Calculations on In1 Nb1 in P4/nmm with r2SCAN+rVV10 yield a crystal density of 8.00 g cm⁻³, a crystal binding energy relative to isolated atoms of 4.65 eV/atom and a DOS at the Fermi level of 0.726 per eV per atom.